r2SCAN run on TiMnAs2 (P-3m1) finished: unit-cell volume = 69.76 Å³, number of atoms in the cell = 4
PET-OMat-S (machine-learned potential) run on Ta2NbWO8 (Imm2) finished: unit-cell volume = 296.2 Å³, number of atoms in the cell = 24
PBEsol run on Ba2SrO3 (P-3m1) finished: unit-cell volume = 117.2 Å³, number of atoms in the cell = 6
PBEsol run on V2O5 (Pmm2) finished: unit-cell volume (Z = 2) = 147.7 Å³
PBEsol run on SrBeSi2As4 (I-4) (remark: doubtful: it relaxed to a cell whose proportions differ from the given one's by over 8%) finished: unit-cell volume (16 atoms) = 347.4 Å³
rev-vdW-DF2 run on SrIr2In2 (Fmmm) finished: unit-cell volume = 451.2 Å³, number of formula units Z = 4, volume per atom = 22.56 Å³
HSEsol run on Ni3Ag6InSb (Cm) finished: unit-cell volume = 344.8 Å³, number of formula units Z = 2, volume per atom = 15.67 Å³
PBE0+SOC run on In2PSb (I-42d) finished: unit-cell volume = 477.6 Å³, number of formula units Z = 4, volume per atom = 29.85 Å³